Simulation summary

LiCrVTe₃ (lithium chromium vanadium telluride) in R-3 by r2SCAN+rVV10 → average volume per atom 23 Å³/atom
HfSiC2 in P3m1, at 4 GPa by DFT-PBEsol → average volume per atom 13 Å³/atom